PBEsol gives the Ta-Ni-Pt compound Ta6NiPt3 (Amm2, orthorhombic) (remark: doubtful: it relaxed to a cell whose proportions differ from the given one's by over 8%) a unit cell volume of 324.7 Å³, a number of formula units Z of 2 and a volume per atom of 16.23 Å³. r2SCAN+rVV10 predicts that the yttrium tantalum sulfide Y2TaS5 (C2/m, monoclinic) has a unit cell volume (Z = 20) of 3133 Å³. r2SCAN gives Ba4Mn3SiO12 (R-3m, rhombohedral) a unit cell volume (hexagonal axes) of 744.6 Å³, a number of atoms in the cell of 60 and a volume per atom of 12.41 Å³. PET-MAD-S 1.6 (machine-learned potential) gives the Ag-Ga-Au compound Ag12Ga3Au (Fmm2, orthorhombic) a unit cell volume (64 atoms) of 1091 Å³ and a volume per atom of 17.05 Å³. r2SCAN gives TbNi12B6 (R-3m) a unit cell volume (hexagonal axes) of 562.0 Å³ and a number of atoms in the cell of 57. r2SCAN predicts that the cadmium silver tin telluride CdAg2SnTe4 (I-42m, tetragonal) has a unit cell volume (16 atoms) of 543.4 Å³ and a volume per atom of 33.96 Å³. r2SCAN+U gives the chromium tantalum oxide Cr2TaO6 (P-31m, trigonal) a unit cell volume (Z = 1) of 90.99 Å³ and a volume per atom of 10.11 Å³. PET-OMat-S+D3(BJ) (machine-learned potential) gives InAlTeSe2 (Cm, monoclinic) a unit cell volume of 549.7 Å³, a number of atoms in the cell of 20 and a volume per atom of 27.48 Å³. r2SCAN predicts that ZrOTe (P4/nmm) has a unit cell volume (Z = 2) of 124.3 Å³ and a volume per atom of 20.71 Å³. rev-vdW-DF2 gives Pt2SSe3 (P2/m, monoclinic) a unit cell volume of 246.2 Å³ and a number of formula units Z of 2. r2SCAN gives the scandium hafnium molybdenum nitride Sc2Hf3MoN6 (C2/m, monoclinic) a unit cell volume (Z = 2) of 270.0 Å³ and a volume per atom of 11.25 Å³. PBEsol predicts that the yttrium zirconium nitride YZr3N4 (Pm-3m, cubic) has a unit cell volume (8 atoms) of 98.52 Å³. MACE-MPA-0 (machine-learned potential) predicts that the Nb-Mo compound Nb5Mo (P4/mmm, tetragonal) has a unit cell volume (6 atoms) of 106.5 Å³. r2SCAN predicts that the strontium palladium silver silicide SrPdAgSi2 (I-4m2, tetragonal) has a unit cell volume of 192.1 Å³ and a number of atoms in the cell of 10. HSE06 gives the platinum zinc silver antimonide PtZnAgSb (F-43m, cubic) a unit cell volume of 287.4 Å³ and a number of formula units Z of 4. r2SCAN gives the thorium protactinium platinum phosphide ThPaPt2P2 (P-6m2, hexagonal) a unit cell volume (6 atoms) of 118.0 Å³ and a volume per atom of 19.66 Å³. r2SCAN+rVV10 gives Tl3InTeSe3 (Cm, monoclinic) a unit cell volume (16 atoms) of 470.6 Å³. HSE06 predicts that MgAl2S2Se2 (P1, triclinic) has a unit cell volume of 167.6 Å³ and a number of atoms in the cell of 7. r2SCAN gives Sc3GaSe3S3 (R3, rhombohedral) a unit cell volume (hexagonal axes, 30 atoms) of 662.4 Å³. rev-vdW-DF2 predicts that carbon diselenide (CSe2) (Cmce, orthorhombic) has a unit cell volume of 338.6 Å³, a number of atoms in the cell of 12 and a volume per atom of 28.22 Å³. r2SCAN gives B2Al10AsP7Sb4 (Cm, monoclinic) a unit cell volume (48 atoms) of 1071 Å³. PET-OMat-S (machine-learned potential) predicts that Sc5GaN6 (C2/m) has a unit cell volume (24 atoms) of 270.8 Å³. r2SCAN gives IrSe2F (C2/m, monoclinic) a unit cell volume (Z = 4) of 300.6 Å³. HSE06 gives Hg2SeS (C2/m, monoclinic) a unit cell volume of 415.7 Å³ and a number of atoms in the cell of 16.